Calculated properties

| Formula | Space group | Functional | Remark | Total spin moment [μB/formula unit] |
|---|---|---|---|---|
| WMoTe4 | Pmn21 | r2SCAN+rVV10 | - | 0.00 |
| orthorhombic Pb3EuS4 | Cmmm | r2SCAN+rVV10 | the magnetic order is undecided | 6.98 |
| cubic MgGa3 | Pm-3m | DFT (PBE) | - | 0.00 |
| KMn2Br7 | Cmmm | r2SCAN meta-GGA | not the ground state | 8.02 |
| trigonal In4SiP | P-3m1 | r2SCAN meta-GGA | - | 0.00 |
| Mg6Cu16Si7 | Fm-3m | r2SCAN+rVV10 | - | 0.00 |
| tetragonal Sr2WMoO8 | I-4 | r2SCAN meta-GGA | - | 0.00 |
| tetragonal Mn7ZnN2 | P4/mmm | r2SCAN meta-GGA | - | 11.54 |
| orthorhombic CoPtNi2 | Pmmm | WC | another spin order may be lower | 3.34 |
| hexagonal hafnium monoxide | P-62m | r2SCAN meta-GGA | - | 0.00 |
| dwornikite (NiSO4·H2O) | - | r2SCAN+D4 | in its own antiferromagnetic order | 0.00 |
| monoclinic germylrubidium | P21/m | r2SCAN+rVV10 | - | 0.00 |